Computed values

crystal & space group & system & method & remark & result & expt. \\
\hline
MgFe$_{2}$ & P6$_{3}$/mmc, #194 & neutral iron-on-magnesium antisite defect (Fe$_{\mathrm{Mg}}$), 36-atom cell & r2SCAN & - & DOS near E$_{F}$ (about ±0.4 eV) 0.711 states/eV per atom; spin polarization near the Fermi level -51.91 %; cell spin magnetic moment 62.65 μB; largest on-site spin moment 3.142 μB & - \\
YCuSi & P6$_{3}$/mmc, #194 & - & AM05 & - & DOS near E$_{F}$ (about ±0.4 eV) 0.484 states/eV per atom & - \\
CaPtSn & P213 & on the lattice of SrPtSn & r2SCAN & - & DOS near E$_{F}$ (about ±0.4 eV) 0.461 states/eV per atom & - \\
Ca$_{2}$TaPt$_{3}$Ge$_{4}$ & C222, #21 & - & r²SCAN+SOC & - & DOS near E$_{F}$ (about ±0.4 eV) 0.382 states/eV per atom & - \\
Ta$_{2}$RuCo & P4/mmm, #123 & at 8 GPa & SCAN & - & DOS near E$_{F}$ (about ±0.4 eV) 0.590 states/eV per atom; largest on-site spin moment 1.597 μB & - \\
Fe$_{3}$GaPb$_{2}$ & P6/mmm, #191 & - & HSE12 & - & DOS near E$_{F}$ (about ±0.4 eV) 0.358 states/eV per atom; largest on-site spin moment 3.216 μB & - \\
Ca2CoSn8 & P4/mmm & neutral Sn vacancy (site 2 of 3), 33-atom cell & AM05 & - & DOS near E$_{F}$ (about ±0.4 eV) 0.520 states/eV per atom & - \\
Ti$_{2}$WGe$_{2}$ & P4/mbm, #127 & neutral titanium vacancy defect (Vac$_{\mathrm{Ti}}$), 30-atom cell & r2SCAN & - & DOS near E$_{F}$ (about ±0.4 eV) 0.454 states/eV per atom & - \\
SrPt$_{2}$CuSi$_{2}$ & P-3m1, #164 & - & PBEsol & doubtful: it relaxed to a cell whose proportions differ from the given one's by over 8% & DOS near E$_{F}$ (about ±0.4 eV) 0.351 states/eV per atom & - \\
LaYRh2In4 & C2/m & at 3 GPa & LDA & - & DOS near E$_{F}$ (about ±0.4 eV) 0.505 states/eV per atom & - \\
FePd$_{2}$Pt & P4/mmm, #123 & - & vdW-DF-cx & - & DOS near E$_{F}$ (about ±0.4 eV) 1.053 states/eV per atom; spin polarization near the Fermi level -45.24 %; largest on-site spin moment 3.229 μB & - \\
Ti$_{10}$ZnSb$_{5}$ & C2, #5 & - & r2SCAN & doubtful: the average over energy may be far from the value at the Fermi level itself, and can even change the other way & DOS near E$_{F}$ (about ±0.4 eV) 0.838 states/eV per atom & - \\
NbSn$_{3}$Se$_{6}$Te$_{2}$ & P3m1, #156 & - & optPBE-vdW & - & DOS near E$_{F}$ (about ±0.4 eV) 0.647 states/eV per atom & - \\
Mn3CuN & P-4m2 & on the lattice of Mn3GaN & MS1 & - & DOS near E$_{F}$ (about ±0.4 eV) 0.675 states/eV per atom; largest on-site spin moment 3.178 μB & unstrained Mn3CuN (tetragonal, P4/mmm): ordered moment 2.85 μB (for Mn, Mn I and II sites, approximate) \\
A15 Cr$_{3}$Rh & - & platinum replacing rhodium (Pt$_{\mathrm{Rh}}$), 1 in 8 & r2SCAN & - & DOS near E$_{F}$ (about ±0.4 eV) 1.360 states/eV per atom & - \\
Zn$_{3}$BN$_{3}$ & P4/mmm, #123 & - & PBEsol & - & DOS near E$_{F}$ (about ±0.4 eV) 0.064 states/eV per atom & - \\
ZrTi$_{2}$N & Cmmm, #65 & neutral interstitial zirconium (Zr$_{\mathrm{i}}$), 36-atom cell & PBEsol & - & DOS near E$_{F}$ (about ±0.4 eV) 0.634 states/eV per atom & - \\
Ba$_{2}$Sr$_{2}$ZnAu & P-4m2, #115 & - & HISS & - & DOS near E$_{F}$ (about ±0.4 eV) 1.085 states/eV per atom; Γ-point frequency of the computational cell's topmost phonon branch 103.3 cm^-1; mixing energy relative to Sr$_{4}$ZnAu and Ba$_{4}$ZnAu in the P4/mmm structure 2.436 meV/atom & - \\
Mg8Ag6AlSn & I4/mmm & - & PBEsol & - & DOS near E$_{F}$ (about ±0.4 eV) 0.307 states/eV per atom & - \\
Nb2Pd3Pt3 & Pmmm & 1 + 1 superlattice & r2SCAN & - & DOS near E$_{F}$ (about ±0.4 eV) 0.476 states/eV per atom & - \\
Nb2Pd & P4/nmm & - & HISS & - & DOS near E$_{F}$ (about ±0.4 eV) 0.613 states/eV per atom & - \\
Ta$_{6}$FeAl$_{2}$ & P-62m, #189 & - & PBEsol & - & DOS near E$_{F}$ (about ±0.4 eV) 0.663 states/eV per atom & - \\
Sr$_{3}$Pt & P312, #149 & lanthanum replacing strontium (La$_{\mathrm{Sr}}$), 1 in 18 & r²SCAN+SOC & - & DOS near E$_{F}$ (about ±0.4 eV) 0.664 states/eV per atom & - \\
HfPdAuIn & Imm2, #44 & - & LDA & - & DOS near E$_{F}$ (about ±0.4 eV) 0.426 states/eV per atom & - \\
Y2RhPd & P4/mmm & - & rMS-RPBEl & - & DOS near E$_{F}$ (about ±0.4 eV) 0.554 states/eV per atom & - \\
TiTaNbC$_{3}$ & P4mm, #99 & - & LDA & - & DOS near E$_{F}$ (about ±0.4 eV) 0.307 states/eV per atom & - \\
Y3HfAl8 & P3m1 & - & HSE06 & - & DOS near E$_{F}$ (about ±0.4 eV) 0.387 states/eV per atom & - \\
Mn2WNb & Fm-3m & - & r2SCAN & - & DOS near E$_{F}$ (about ±0.4 eV) 0.756 states/eV per atom & - \\
Y$_{5}$BSe$_{4}$ & I4/m, #87 & - & r²SCAN+SOC & - & DOS near E$_{F}$ (about ±0.4 eV) 0.329 states/eV per atom & - \\
AuCu$_{3}$ & R-3m, #166 & - & r²SCAN+D4 & - & DOS near E$_{F}$ (about ±0.4 eV) 0.257 states/eV per atom & - \\
W$_{2}$MoReS$_{8}$ & Imm2, #44 & neutral molybdenum-on-tungsten antisite defect (Mo$_{\mathrm{W}}$), 24-atom cell & rev-vdW-DF2 & - & DOS near E$_{F}$ (about ±0.4 eV) 0.253 states/eV per atom & - \\
Ru$_{5}$Pt$_{7}$ & Cm, #8 & neutral carbon interstitial (C$_{\mathrm{i}}$), 36-atom cell & PBEsol & - & DOS near E$_{F}$ (about ±0.4 eV) 1.010 states/eV per atom & - \\